Calculated properties

According to r2SCAN+rVV10, the 155Gd Mössbauer spectrum of GdYI6 in C2 has a Gd IS (vs. SmPd3 source) of 0.53 mm/s, a Gd quadrupole coupling constant of 0.05 mm/s, a Gd-site Vzz of 0.125 ×10²¹ V/m² and a gadolinium electric field gradient (EFG) asymmetry parameter of 0.61.
At the r2SCAN+rVV10 level, the 155Gd nuclear gamma resonance (NGR) spectrum of GdLiSe3Sr in C2/m shows a Gd IS (vs. SmPd3 source) of 0.51 mm/s, a Gd quadrupole coupling constant of -0.54 mm/s, a Gd-site Vzz of -1.23 ×10²¹ V/m² and a gadolinium electric field gradient (EFG) asymmetry parameter of 0.60.